DFT results

r²SCAN+rVV10 run on Y6SnP2Te3 [C2/m, no. 12] finished: N(E_F) with SOC = 0.37 per eV per atom
r²SCAN+rVV10 run on Y8ZnGe3Te4 [R-3m, no. 166] finished: N(E_F) with SOC = 0.35 per eV per atom
r2SCAN run on Ca4Ag3Sn [Pmm2] finished: N(E_F) with SOC = 0.50 per eV per atom
r2SCAN run on Mg4HfPt5 [P4/mmm, no. 123] finished: N(E_F) with SOC = 0.40 per eV per atom, cohesive energy E_c including the spin-orbit interaction = 4.76 eV/atom
r2SCAN run on Hf2MnRh [P4/mmm] finished: N(E_F) with SOC = 0.20 per eV per atom, cohesive energy E_c including the spin-orbit interaction = 5.69 eV/atom
r2SCAN run on InGa7Sn2 [Cmmm, no. 65] finished: N(E_F) with SOC = 0.35 per eV per atom
r2SCAN run on Sc2FeIrGa4 [Amm2, no. 38] finished: N(E_F) with SOC = 0.51 per eV per atom
r2SCAN run on MgHfPd3 [Cm, no. 8] finished: N(E_F) with SOC = 0.50 per eV per atom